Calculated properties

DFT-r2SCAN run on Al4Se3STe2 [#8] finished: conventional cell volume (20 atoms) = 561.1 Å³
DFT-PBEsol run on GaAlP2 [P3m1] finished: conventional cell volume = 243.4 Å³, number of formula units Z = 3
DFT-r2SCAN run on Co2AlSi2 [P-3m1] finished: conventional cell volume (5 atoms) = 60.15 Å³
DFT-PBE run on Cr [#229] (remark: doubtful) finished: conventional cell volume = 23.04 Å³, number of atoms in the cell = 2
PET-OMat-S (machine-learned potential) run on HfZrWMo3 [#160] finished: conventional cell volume (hexagonal axes) = 329.5 Å³, number of formula units Z = 3
optB88-vdW run on NiAlGe [#216] finished: conventional cell volume = 181.8 Å³, number of formula units Z = 4, volume per atom = 15.15 Å³
DFT-PBE run on rock-salt CoH finished: conventional cell volume = 50.80 Å³, number of atoms in the cell = 8
DFT-r2SCAN run on cubic CaSiO3 perovskite [Pm-3m] finished: conventional cell volume = 45.55 Å³, number of formula units Z = 1, volume per atom = 9.110 Å³
DFT-r2SCAN run on TiSnS2 [R-3m] finished: conventional cell volume (hexagonal axes, Z = 3) = 254.5 Å³
DFT-r2SCAN run on red ZnP2 finished: conventional cell volume (24 atoms) = 471.6 Å³
PBE+D3(BJ) run on SiC [#156] finished: conventional cell volume = 103.5 Å³, number of formula units Z = 5
SevenNet-l3i5 (machine-learned potential) run on ZrAu2Al [#225] finished: conventional cell volume (16 atoms) = 296.1 Å³
DFT-PBE run on MgSeO3 [#198] finished: conventional cell volume (20 atoms) = 249.2 Å³, volume per atom = 12.46 Å³
SevenNet-0 (machine-learned potential) run on Ag3BiSe4 [#42] finished: conventional cell volume = 939.7 Å³, number of atoms in the cell = 32
DFT-PBE run on AuPdCo2Ge4 [#6] finished: conventional cell volume (Z = 1) = 123.4 Å³
r²SCAN+rVV10 run on double perovskite Ba2MgWO6 [Fm-3m] finished: conventional cell volume = 528.0 Å³, number of atoms in the cell = 40